First-principles data

Compound  Space group  System  Theory  Remark  E_form [eV/atom]  experimental value
orthorhombic NiCuF4  Cmmm  -  r²SCAN+U  -  -2.08  -
rhombohedral CuCaBaGe  R3m  -  PET-OMat-S (machine-learned potential)  -  -0.35  -
ZnAl2Se4  I-4  -  r²SCAN  -  -0.99  -
tetragonal Al3Ga4MgSr2  P-4m2  -  r²SCAN  -  -0.41  -
tetragonal Al3InAg4Sr2  P-4m2  -  r²SCAN  -  -0.27  -
MoSi2-type CuHf2  I4/mmm  -  r²SCAN-L  -  -0.14  -
rhombohedral RbFrI2  R-3m  -  r²SCAN+rVV10  -  -1.70  -
monoclinic HgPbBr4  C2/m  -  r²SCAN+rVV10  -  -0.75  -
β-gallium sesquiselenide  Cc  -  r²SCAN-L  -  -0.66  Ga2Se3 (cubic, F-43m): formation enthalpy = -408.8 kJ/mol (298 K)
monoclinic PdPt4Fe5  P2/m  -  HSE  doubtful: it includes the strain energy of another functional's geometry  -0.47  -
tetragonal InCoSc2  P4/mmm  -  r²SCAN  -  -0.47  -
orthorhombic lanthanum orthotantalate  -  -  WC  doubtful: it includes the strain energy of another functional's geometry  -3.40  -
tetragonal Pt5TiAs  P4/mmm  -  r²SCAN  -  -0.64  -
Y2Rh3PtGa4  P-4m2  -  r²SCAN  -  -0.91  -
Sr2Rh5B4  Fmmm  -  r²SCAN  -  -0.64  -
Ta2Ir2InSb  I-42d  -  r²SCAN  -  -0.56  -
rhombohedral ZnBa  R-3m  -  GGA-PBEsol  -  -0.17  -
tetragonal SnSrS2  P4/mmm  -  r²SCAN+rVV10  -  -1.46  -
rhombohedral AuBa2As  R-3m  -  GGA-PBEsol  -  -0.86  -
TiNbSe  P4/nmm  sheet, 1 layer  LDA  -  -0.76  -
TiNb2C3  P-3m1  -  r²SCAN  -  -0.77  -
double perovskite EuBa2SbO6  -  -  LDA  -  -2.84  -
trigonal Pt2Sb3Te  P-3m1  -  r²SCAN+rVV10  -  -0.37  -
tetragonal FeRh5  P4/mmm  -  AM05  not the ground state; doubtful: it includes the strain energy of another functional's geometry  0.00  -
Ga2AlAsSe3  Cm  -  r²SCAN+rVV10  -  -0.70  -
trigonal SrTlSbI6  P312  -  r²SCAN+rVV10  -  -0.93  -
tetragonal WTi3Si4As4  P4mm  -  r²SCAN  -  -0.56  -
orthorhombic VCdNaO4  Cmcm  -  r²SCAN  -  -2.13  -
Ni1.5Co1.5B  Pnma  chemically disordered alloy  r²SCAN  -  -0.15  -
tetragonal Cr5V4  I4/mmm  -  r²SCAN  -  0.06  -
monoclinic Nb5Y3S13  C2/m  spin-unpolarized  r²SCAN+rVV10  -  -1.72  -
monoclinic ZnCdMgTe2Se  C2  -  PBEsol+D3(BJ)  -  -0.45  -